DFT results

Mo2 Ta1 W1 in Fm-3m, no. 225 | r²SCAN | cell volume: 258.6 Å³ | number of atoms in the cell: 16 | volume per atom: 16.16 Å³
Cl3 O7 Pr3 Si2 in P2_1, no. 4 | r²SCAN | cell volume (30 atoms): 481.8 Å³
Ca1 Pb2 S3 Sr1 Te1 in Pm, no. 6 | PBEsol | cell volume: 219.8 Å³ | number of formula units Z: 1 | volume per atom: 27.47 Å³
Mg3 S6 Te2 Zn5 in P3m1, no. 156 | r2SCAN+rVV10+SOC | cell volume: 363.1 Å³ | number of formula units Z: 1
Al2 Ga1 In1 N4 in Cm, no. 8 | PBEsol | cell volume (16 atoms): 189.8 Å³
C18H4Cl4N4S4 in P-1, no. 2 | PET-MAD-S 1.6+D3(BJ) (machine-learned potential) | cell volume: 460.8 Å³ | number of formula units Z: 1
Ag1 Cu1 in Fd-3m, no. 227 | EAM (force field) | cell volume (Z = 16): 478.3 Å³ | volume per atom: 14.95 Å³
Ag1 Cu2 Ni1 in P4mm, no. 99 | EAM (force field) (remark: doubtful: it relaxed to a cell whose proportions differ from the given one's by over 8%) | cell volume: 53.35 Å³ | number of formula units Z: 1
SiGe3 in I-42d | HSE06 | cell volume: 354.3 Å³ | number of formula units Z: 4
Ba1 Bi2 Mg1 in I4/mmm, no. 139 | r2SCAN+rVV10 | cell volume (Z = 4): 543.4 Å³
B1 In1 P2 in R3m, no. 160 | MACE-MPA-0 (machine-learned potential) | cell volume (hexagonal axes, Z = 3): 219.3 Å³
Ge1 S1 Tl1 in P-3m1, no. 164 | vdW-DF3-opt2 | cell volume (Z = 2): 169.7 Å³ | volume per atom: 28.29 Å³
Al2WO6 in R3 | r2SCAN+rVV10 | cell volume (hexagonal axes, Z = 3): 274.1 Å³
Al1 O6 Rb1 Si2 in C222_1, no. 20 | r²SCAN | cell volume: 622.0 Å³ | number of atoms in the cell: 40
As4 Si3 in Fd-3m, no. 227 | r²SCAN | cell volume: 1110 Å³ | number of formula units Z: 8
Hf1 K1 La1 O6 Zr1 in F-43m, no. 216 | PBEsol | cell volume (40 atoms): 554.7 Å³
NiAs-type RhTe | PBEsol | cell volume: 77.94 Å³ | number of formula units Z: 2 | volume per atom: 19.49 Å³
Pt2AgH2 in I4/mmm | r²SCAN | cell volume (10 atoms): 109.7 Å³ | volume per atom: 10.97 Å³
L12 CrNi3 in Pm-3m | r²SCAN | cell volume (4 atoms): 43.92 Å³
Cu1 O2 Tm1 in R-3m, no. 166 | HSE06 | cell volume (hexagonal axes, 12 atoms): 175.8 Å³
Ba1 Se1 in Pm-3m, no. 221 | r2SCAN+rVV10 | cell volume (Z = 1): 61.74 Å³
RaThF6 in R-3 | r2SCAN+rVV10 | cell volume (hexagonal axes, 24 atoms): 376.8 Å³
SrCa3Te3S in Amm2 | vdW-DF-cx | cell volume: 484.8 Å³ | number of atoms in the cell: 16
O2 Sn1 in C2/m, no. 12 | PET-OMat-S+D3(BJ) (machine-learned potential) | cell volume (Z = 8): 344.8 Å³
SnGe3S4 in P3m1 | LDA | cell volume: 174.1 Å³ | number of formula units Z: 1 | volume per atom: 21.76 Å³
Ag2 Au1 Br8 Cs1 in P-1, no. 2 | r2SCAN+rVV10 | cell volume (12 atoms): 376.6 Å³
Cd1 Ir2 Y2 in Immm, no. 71 | r²SCAN | cell volume: 213.6 Å³ | number of formula units Z: 2
Al12 Cr1 Mo1 Ti2 in P4/mmm, no. 123 | MACE-MPA-0 (machine-learned potential) | cell volume (16 atoms): 239.8 Å³ | volume per atom: 14.99 Å³
C1 Hf3 N1 in R-3, no. 148 | PBEsol (remark: doubtful) | cell volume (hexagonal axes, 30 atoms): 418.3 Å³
CaIn2CdCl6 in R3 | LDA | cell volume (hexagonal axes, Z = 3): 789.5 Å³
Al2 Ba1 O6 Ru1 in R32, no. 155 | PBEsol | cell volume (hexagonal axes): 328.7 Å³ | number of atoms in the cell: 30
Na2 Nb1 O6 Ta1 in R3, no. 146 | PBE | cell volume (hexagonal axes): 368.1 Å³ | number of formula units Z: 3 | volume per atom: 12.27 Å³